Computed values

When CuAl2AsTe2 (I-4m2) is calculated with HSE06, the calculated direct gap Eg,dir is 1.730 eV.